{"formula": "K2TlAgF6", "sg": "R3, #146", "xc": "HSE06", "calculated least direct gap [eV]": 3.52}
{"formula": "Sr2FeO3Br", "sg": "P4/nmm, #129", "xc": "r²SCAN+U+rVV10", "largest atomic moment [μB]": 3.76, "magnetisation [T]": 0.00, "lead of parallel spins over the best other order [meV per magnetic atom]": -186}
{"formula": "CsYSe4", "sg": "P4/nbm, #125", "xc": "r²SCAN+rVV10", "volume [Å³ per atom]": 29.2}
{"formula": "TiPtSi", "sg": "F-43m, #216", "xc": "MACE-MPA-0 (machine-learned potential)", "volume [Å³ per atom]": 17.1}
{"formula": "LiCdO", "sg": "R-3m, #166", "xc": "HSE06", "net magnetic moment [μB per atom]": 0.00}
{"formula": "MnIr2Ga4", "sg": "R-3m, #166", "xc": "r²SCAN", "largest atomic moment [μB]": 3.63, "magnetisation [T]": 0.38, "size of the spin polarisation at Fermi level [%]": 28, "lead of parallel spins over the best other order [meV per magnetic atom]": 7}
{"formula": "Hf2Se", "sg": "P-3m1", "case": "(0001) surface, another cut", "xc": "r²SCAN+rVV10", "surface energy [J/m²]": 1.86}
{"formula": "LiFeCr4Se8", "sg": "F-43m, #216", "case": "transition: Curie", "xc": "r²SCAN fit to orders, Monte Carlo", "Curie temperature by the fit to orders [K]": 248}
{"formula": "MgCu3Au6", "sg": "P4/mmm, #123", "xc": "r²SCAN", "net magnetic moment [μB per atom]": 0.00}
{"formula": "GeSb2Se2Te2", "case": "sheet, +3.6% biaxial strain in its plane", "xc": "GLLB-SC", "calculated band gap [eV]": 0.44}
{"formula": "Ga2AlN3", "sg": "Cmc21, #36", "xc": "r²SCAN", "volume [Å³ per atom]": 11.0}
{"formula": "MgNiF6", "sg": "P312, #149", "case": "temperature: 300", "xc": "Boltzmann equation in PET-MAD (on a structure that the potential relaxed and DFT didn't)", "mean lattice thermal conductivity at 300 K by the Boltzmann equation in a learned potential [W/(m K)]": 7.50, "lattice thermal conductivity in its best direction at 300 K by the Boltzmann equation in a learned potential [W/(m K)]": 9.40, "lattice thermal conductivity in its worst direction at 300 K by the Boltzmann equation in a learned potential [W/(m K)]": 6.60, "ratio of the best direction's lattice thermal conductivity to the worst's at 300 K by the Boltzmann equation in a learned potential": 1.43, "mean lattice thermal conductivity with one isotope of each element at 300 K by the Boltzmann equation in a learned potential [W/(m K)]": 7.60, "mean width of the phonons, as a share of their frequency, at 300 K by the Boltzmann equation in a learned potential [%]": 1.7}
{"formula": "HfTcH", "sg": "P4/nmm, #129", "case": "without spin polarization", "xc": "r²SCAN", "volume [Å³ per atom]": 12.7}
{"formula": "CaSmSi2", "sg": "Pmmn", "case": "(001) surface", "xc": "r²SCAN", "surface energy [J/m²]": 0.57}
{"formula": "Cs2AuP", "sg": "Cmcm, #63", "xc": "r²SCAN+rVV10", "calculated band gap [eV]": 0.86}
{"formula": "osarsite (OsAsS)", "sg": "P21/c, #14", "xc": "rev-vdW-DF2", "volume [Å³ per atom]": 16.7}
{"formula": "triiron silicide (Fe3Si)", "sg": "Pm-3m, #221", "xc": "r²SCAN", "density [g/cm³]": 6.98, "cohesive energy [eV/atom]": 4.87, "states at Fermi level [per eV per atom]": 0.48, "expt.": "Fe3Si (D0_3, Fm-3m): density = 7.25 g/cm³ (from lattice parameters)"}
{"formula": "ordered Sc0.5Al0.5N", "sg": "P-4m2, #115", "case": "biaxially strained by -0.75% in the (100) plane", "xc": "PBEsol", "lowest optical phonon at the zone centre (negative if imaginary) [cm⁻¹]": 267.4, "mean lattice thermal conductivity at 300 K [W/(m K)]": 83.31, "lattice thermal conductivity across the c axis at 300 K [W/(m K)]": 97.14, "lattice thermal conductivity along the c axis at 300 K [W/(m K)]": 55.66, "mean lattice thermal conductivity at 300 K with a single isotope of each element [W/(m K)]": 83.38}
{"formula": "Ac2NiMnO6", "sg": "Fm-3m, #225", "xc": "r²SCAN+U", "electron mass in the lightest direction [mₑ]": 0.73, "electron mass in the heaviest direction [mₑ]": 0.73, "density-of-states mass of the electrons [mₑ]": 1.00, "electrons' distance to the next band at their edge [eV]": 1.92, "electrons' least distance to the next band, among the states near their edge [eV]": 1.72, "hole mass in the lightest direction [mₑ]": 0.69}
{"formula": "manganese chloride (MnCl2)", "sg": "C2/m, #12", "xc": "PBE", "net magnetic moment [μB per atom]": 0.00}
{"formula": "LiCu", "sg": "Pm-3m, #221", "xc": "r²SCAN", "calculated band gap [eV]": 0.00}
{"formula": "CaTeCl6", "sg": "R-3", "xc": "DD-r²SCANH with spin-orbit coupling", "excess of the least direct gap over the band gap by DD-r2SCANH [eV]": 0.05}
{"formula": "Cu3MnCr4O12", "sg": "Im-3, #204", "xc": "r²SCAN", "density [g/cm³]": 5.76, "energy above competing phases [meV/atom]": 102, "cohesive energy [eV/atom]": 4.84, "states at Fermi level [per eV per atom]": 0.54}
{"formula": "Cs2LiInF6", "sg": "Fm-3m, #225", "xc": "QSGW", "calculated band gap [eV]": 11.70}